DFT results

YCo2As2 [I4/mmm]
functional: PBEsol
conventional cell volume (10 atoms): 153.1 Å³
volume per atom: 15.31 Å³